{"formula": "full-Heusler AlAu2Sc", "xc": "LDA", "shear elastic modulus [GPa]": 24, "elastic modulus [GPa]": 68}
{"formula": "orthorhombic PdZrP", "sg": "Pnma, #62", "xc": "r2SCAN", "shear elastic modulus [GPa]": 73.1, "elastic modulus [GPa]": 193, "Poisson ratio": 0.32, "ρ_calc [g/cc]": 7.95, "incompressibility K [GPa]": 175, "universal anisotropic index": 0.21}
{"formula": "monoclinic V5C2", "sg": "C2/c, #15", "xc": "r2SCAN", "shear elastic modulus [GPa]": 127, "elastic modulus [GPa]": 329, "Poisson ratio": 0.29, "ρ_calc [g/cc]": 6.25, "incompressibility K [GPa]": 264, "universal anisotropic index": 0.24}
{"formula": "hexagonal Rh3MgCa2", "sg": "P63/mmc, #194", "xc": "r2SCAN", "shear elastic modulus [GPa]": 30.0, "elastic modulus [GPa]": 81.7, "Poisson ratio": 0.36, "ρ_calc [g/cc]": 6.18, "incompressibility K [GPa]": 97.6, "universal anisotropic index": 1.3}
{"formula": "rhombohedral Cr2Se3", "xc": "r2SCAN", "shear elastic modulus [GPa]": 42, "elastic modulus [GPa]": 104}
{"formula": "orthorhombic NiCo3Y4", "sg": "Pmm2, #25", "xc": "r2SCAN", "shear elastic modulus [GPa]": 28.0, "elastic modulus [GPa]": 74.0, "Poisson ratio": 0.32, "ρ_calc [g/cc]": 5.93, "incompressibility K [GPa]": 68.5, "universal anisotropic index": 0.74}
{"formula": "tetragonal Ga3Nb", "sg": "I4/mmm, #139", "xc": "r2SCAN", "shear elastic modulus [GPa]": 98.3, "elastic modulus [GPa]": 238, "Poisson ratio": 0.21, "ρ_calc [g/cc]": 8.00, "incompressibility K [GPa]": 137, "universal anisotropic index": 0.16}
{"formula": "rhombohedral Cu2Li7N3", "sg": "R-3m, #166", "xc": "r2SCAN", "shear elastic modulus [GPa]": 44.7, "elastic modulus [GPa]": 111, "Poisson ratio": 0.24, "ρ_calc [g/cc]": 2.82, "incompressibility K [GPa]": 66.9, "universal anisotropic index": 1.7}